Formula & Space group & Method & Theoretical density [g cm⁻³] & Formation energy with respect to competing phases [meV/atom] & Cohesion energy [eV/atom] \\
\hline
LiPtSbS₂ & Pca2₁, #29 & r2SCAN+rVV10 & 6.73 & 73 & 4.05 \\